DFT-r2SCAN gives Pd7InGe2 (space group I4/mmm) a conventional cell volume (Z = 2) of 323.7 Å³.